Ba(FeₓIr₁₋ₓ)₂P₂ (x = 0.25) [I4/mmm, No. 139], randomly mixed alloy; r2SCAN; energy of mixing -0.1 meV/atom; interaction parameter of mixing Ω_mix -0.001 eV per shared site; net spin magnetic moment per atom 0.00 μB/atom; calculated density 8.76 g/cm³; relative excess volume V^E/V_Vegard -1.3 %
CaCu₃MnTi₃O₁₂ [Im-3, No. 204], randomly mixed alloy; r²SCAN+U; energy of mixing -0.9 meV/atom; interaction parameter of mixing Ω_mix -0.024 eV per shared site; net spin magnetic moment per atom 0.00 μB/atom; calculated density 5.21 g/cm³; relative excess volume V^E/V_Vegard 0.0 %